Calculations on Al2RuVO6 (space group C2) with r²SCAN+U yield a unit cell volume (Z = 12) of 1115 Å³. Calculations on CaB5C2N2H3 (space group Cm) with DFT-HSE06 yield a volume of the conventional unit cell (26 atoms) of 234.0 Å³. With WC, we obtain for KCsClI (space group P4/mmm) a cell volume of 180.7 Å³, a number of atoms in the cell of 4 and a volume per atom of 45.16 Å³. Calculations on WMo3P6As2 (space group Cm) with HSE12s yield a volume of the conventional unit cell of 357.4 Å³ and a number of formula units Z of 2. Calculations on LuHg2 (space group P6/mmm) with DFT-r2SCAN yield a cell volume (3 atoms) of 68.34 Å³ and a volume per atom of 22.78 Å³. With revTPSS, we obtain for Cd2SSe (space group R-3m) a volume of the unit cell (hexagonal axes) of 259.0 Å³ and a number of formula units Z of 3. Calculations on NaRhS2 (space group P-3m1) with DFT-r2SCAN yield a unit cell volume of 71.12 Å³ and a number of formula units Z of 1. With PET-OMat-S (machine-learned potential), we obtain for Ti3Co2Ni3 (space group P-62m) a unit-cell volume of 102.6 Å³ and a number of formula units Z of 1. Calculations on NiRh2Al3 (space group P-3m1) with PET-OMat-S (machine-learned potential) yield a unit cell volume (6 atoms) of 78.75 Å³. With DFT-r2SCAN, we obtain for Sr3In2O6 (space group I4/mmm) a volume of the conventional unit cell of 347.9 Å³ and a number of atoms in the cell of 22. With MACE-MPA-0 (machine-learned potential), we obtain for CuZnSTe (space group R3m) a cell volume V (hexagonal axes, Z = 3) of 277.3 Å³. Calculations on PtRh3Cu2Al6 (space group I4mm) with DFT-r2SCAN yield a unit cell volume of 319.5 Å³ and a number of atoms in the cell of 24. With r²SCAN+rVV10, we obtain for BaLa2GeSe2 (space group P-3m1) a unit cell volume of 190.1 Å³, a number of formula units Z of 1 and a volume per atom of 31.69 Å³. Calculations on Y2S2BrI (space group Pmm2) with DFT (LDA) yield a unit cell volume of 176.8 Å³ and a number of atoms in the cell of 6. With DFT-PBEsol, we obtain for Ga2Al3Se8 (space group C2/m) a cell volume (Z = 2) of 562.2 Å³. Calculations on Sn3As4 (space group P63/m) with DFT-PBEsol yield a unit cell volume (Z = 2) of 442.9 Å³. Calculations on Mg3Mo2O6 (space group C2/m) with r²SCAN+U yield a conventional cell volume (Z = 2) of 235.0 Å³. Calculations on RuAsSe (space group P21/c) with DFT-r2SCAN yield a unit cell volume (Z = 4) of 211.9 Å³. Calculations on ZrTi3Fe8Si4 (space group Pm-3m) with DFT-r2SCAN yield a volume of the unit cell of 186.1 Å³ and a number of atoms in the cell of 16. With r²SCAN+rVV10, we obtain for NiCuTe (space group P4/nmm) a unit cell volume (Z = 2) of 94.22 Å³. Calculations on MnFeCoSi (space group P42/mmc) with DFT-r2SCAN yield a cell volume (Z = 2) of 86.16 Å³. Calculations on Rb2CuVS4 (space group Fddd) with r²SCAN+rVV10 yield a cell volume (64 atoms) of 1657 Å³ and a volume per atom of 25.89 Å³. With DFT-r2SCAN, we obtain for La2ON (space group R-3m) a volume of the unit cell (hexagonal axes, 12 atoms) of 213.4 Å³. With PET-OMat-S (machine-learned potential), we obtain for lithium iron nitride (space group Ibam) a unit cell volume (24 atoms) of 217.4 Å³ and a volume per atom of 9.058 Å³. With PET-MAD-S 1.6 (machine-learned potential), we obtain for La3Al (space group Pm-3m) a unit cell volume (4 atoms) of 124.0 Å³. Calculations on CaAl2TiO6 (space group I-42m) with PBEsol+U yield a unit-cell volume of 191.2 Å³ and a number of formula units Z of 2. With DFT-r2SCAN, we obtain for MgSc2SnO (space group P4/mmm) a cell volume V of 97.03 Å³, a number of formula units Z of 1 and a volume per atom of 19.41 Å³. With MACE-MPA-0 (machine-learned potential), we obtain for TaNbC2 (space group Fd-3m) a unit cell volume of 724.7 Å³, a number of formula units Z of 16 and a volume per atom of 11.32 Å³. Calculations on calcium ferrite-type strontium scandate with DFT-r2SCAN yield a conventional cell volume of 348.9 Å³, a number of atoms in the cell of 28 and a volume per atom of 12.46 Å³. With r²SCAN+U+rVV10, we obtain for cubic cesium silver iron chloride a conventional cell volume (40 atoms) of 1058 Å³ and a volume per atom of 26.45 Å³. With DFT-r2SCAN, we obtain for Th2HfGe2 (space group P4/mbm) a cell volume V (10 atoms) of 243.2 Å³. With DFT-PBEsol, we obtain for Hf3RhO (space group Cmcm) a volume of the unit cell (Z = 4) of 317.8 Å³.